Calculated properties

wurtzite AlN (P63mc), Be on Al's site next to Ge on Al's site
functional: DFT-HSE06
total spin moment for q = +1: 1 Bohr magnetons
total spin moment for q = 0: 0 Bohr magnetons
total spin moment for q = -2: 0 Bohr magnetons

c-silicon, Sb_{Si}-Sb_{Si} pair
functional: DFT-HSE06
total spin moment for q = +2: 0 Bohr magnetons
total spin moment for q = +1: 1 Bohr magnetons
total spin moment for q = 0: 0 Bohr magnetons

α-Al2O3 (R-3c), Ca on Al's site next to Ga on Al's site
functional: DFT-HSE06
total spin moment for q = +1: 2 Bohr magnetons
total spin moment for q = 0: 1 Bohr magnetons
total spin moment for q = -1: 0 Bohr magnetons

alpha-quartz germanium dioxide (#152), P_{Ge}-Si_{Ge} pair
functional: DFT-HSE06
remark: P_Ge–Si_Ge(-1) has rearranged away from the named sites; the host may rearrange around P_Ge–Si_Ge(-1)
total spin moment for q = -1: 0 Bohr magnetons

m-hafnium oxide, Ca_{Hf}-S_{O} pair
functional: DFT-HSE06
total spin moment for q = +2: 0 Bohr magnetons
total spin moment for q = 0: 0 Bohr magnetons
total spin moment for q = -2: 0 Bohr magnetons